Computed values

formula & space group & case & method & remark & result \\
\hline
corundum (aluminum oxide) & - & carbon–zirconium defect pair (C_Al–Zr_Al) & DFT-HSE06 & C_Al–Zr_Al(-3) has rearranged away from the named sites; the host may rearrange around C_Al–Zr_Al(-3); the host may rearrange around C_Al(-3) & binding energy of the complex for C_Al^{-3} + Zr_Al^{0} → (C_Al–Zr_Al)^{-3} (positive means attraction) 2.90 eV \\
Co5Ni3Pt2 & Amm2, #38 & shear strain of +2.25% between the [010] and [001] directions & DFT-r2SCAN & - & calculated energy gap 0.0 eV \\
BaCaMgBi2 & Cmc2_1, #36 & - & r2SCAN + spin-orbit coupling & The undoped crystal's own electrons and holes change the coefficient by 10 μV/K or more up to 10¹⁸ per cm³ at 300 K, up to 10¹⁹ at 600 K and up to 10²⁰ at 900 K, and the second set's often at heavier doping and lower temperature too. Those values, of which some even have their sign reversed, hang on the gap, and on giving electrons and holes the same relaxation time. r2SCAN usually makes a gap too narrow. HSE06 gives these bands a gap of 0.11 eV & intrinsic σ/τ along c at 300 K 0.32 ×10¹⁸ per Ω m s; intrinsic σ/τ along c at 600 K 1.3 ×10¹⁸ per Ω m s; intrinsic σ/τ along c at 900 K 2.7 ×10¹⁸ per Ω m s \\
Ge0.625Sn0.375Se & Pnma & random alloy & DFT-HSE06 & - & energy gap to the conduction band edge at the Γ point 1.35 eV; Ec(k ≈ (0, 0.43, 0.1)) − E_VBM 1.45 eV; Ec(k ≈ (0, 0, 0.16)) − E_VBM 1.46 eV; Ec(k ≈ (0, 0.31, 0.23)) − E_VBM 1.47 eV; Ec(k ≈ (0, 0.22, 0)) − E_VBM 1.69 eV \\
film of cubic LaAlO3 (100) on BiOF (001) & - & - & r2SCAN+rVV10 & - & work of separation 1.80 J m⁻²; d_min (film–substrate) 1.83 Å; interface dipole barrier 0.502 eV \\
SbAsTeSe2 & R3m, #160 & vacancy on the antimony sublattice & DFT-HSE06 & - & acceptor ionization energy (0/−1) 0.00 eV; (0/−1) charge transition level below the CBM 0.48 eV; (−1/−2) charge transition level above the VBM 0.00 eV; (−1/−2) charge transition level below the CBM 0.48 eV; (−2/−3) charge transition level above the VBM 0.00 eV; (−2/−3) charge transition level below the CBM 0.48 eV \\
Ra2Cd(PO4)(P2O7) & Imm2, #44 & - & DFT-r2SCAN & - & n-type DOS effective mass 15 m_e; effective density of states for electrons at T = 300 K 1.4e+21 per cm³; CB1–CB2 separation within the CBM spin channel 4.37 eV; energy separation to the opposite-spin conduction band minimum 4.36 eV; hole eff. mass 5.6 m_e; effective hole mass for density of states calculations 6.4 m_e \\
α-AgGaO2 & R-3m & O vacancy & r2SCAN with HSE06 band edges & further charges may be stable & PL FWHM (300 K, electron capture, initial charge +2) 0.34 eV \\